DFT results

With r²SCAN, we obtain for tetragonal Al$_{3}$In$_{4}$MgBa$_{2}$ in P$\bar{4}$m2 an energy of formation of -0.40 eV per atom. With r²SCAN, we obtain for tetragonal Cu$_{2}$Co$_{4}$Nb$_{3}$Ta$_{3}$ in I4/mmm an energy of formation of 0.06 eV per atom. With r2SCAN+U+rVV10, we obtain for MoF4 in P1 an energy of formation of -2.67 eV per atom. Calculations on Ta5ZrCN2 in P3m1 with HSE (remark: doubtful: it includes the strain energy of another functional's geometry) yield an energy of formation of -0.96 eV per atom. Calculations on SrY2Se2S2 in P2/m (1 + 1 superlattice) with vdW-DF3-opt2 (remark: doubtful: it includes the strain energy of another functional's geometry) yield an energy of formation of -2.14 eV per atom. Calculations on rhombohedral Sc$_{5}$As$_{3}$Te$_{2}$ in R$\bar{3}$m with r²SCAN yield an energy of formation of -1.56 eV per atom. With HSE, we obtain for monoclinic B$_{4}$NP$_{2}$As in Cm an energy of formation of -0.25 eV per atom. Calculations on orthorhombic Cs$_{2}$SICl$_{3}$Br$_{2}$ in Fmm2 with r²SCAN yield an energy of formation of -1.11 eV per atom. Calculations on tetragonal Mn$_{12}$Ho in I$\bar{4}$m2 with r²SCAN yield an energy of formation of -0.03 eV per atom. Calculations on Ru2EuAs2 in I4/mmm with r²SCAN yield an energy of formation of -0.79 eV per atom. Calculations on LiRe2O2F6 in C2 with r²SCAN yield an energy of formation of -2.33 eV per atom. Calculations on rhombohedral PtMo$_{4}$ in R$\bar{3}$m with PET-OMat-S (machine-learned potential) yield an energy of formation of 0.04 eV per atom. With r2SCAN+rVV10, we obtain for monoclinic ZrSe$_{2}$Br$_{2}$ in C2/m an energy of formation of -1.30 eV per atom. With r²SCAN, we obtain for monoclinic Sn$_{2}$Rb$_{2}$CsF$_{7}$ in C2/m an energy of formation of -2.68 eV per atom. With rVV10, we obtain for α-IrLi$_{2}$O$_{3}$ in C2/m an energy of formation of -1.56 eV per atom. With PET-MAD-S 1.6 (machine-learned potential), we obtain for rhombohedral As$_{2}$Ga$_{2}$S$_{3}$Te$_{3}$ in R3m (remark: doubtful: it includes the strain energy of another functional's geometry) an energy of formation of -0.24 eV per atom.